Simulation summary

Formula	Symmetry	Method	Result
Y6IrAs2	P-62m	r²SCAN+rVV10	average Y Bader charge 1.31 e; average Ir Bader charge -3.55 e; average As Bader charge -2.17 e
CaGeN₂	#122	DFT (r2SCAN)	average Ca Bader charge 1.50 e; average Ge Bader charge 2.00 e; average N Bader charge -1.75 e
BaMg4Si3	P4/mmm	DFT (r2SCAN)	average Ba Bader charge 1.18 e; average Mg Bader charge 1.52 e; average Si Bader charge -2.42 e
ScFe6P4	P-6m2	DFT (r2SCAN)	average Sc Bader charge 1.62 e; average Fe Bader charge 0.34 e; average P Bader charge -0.92 e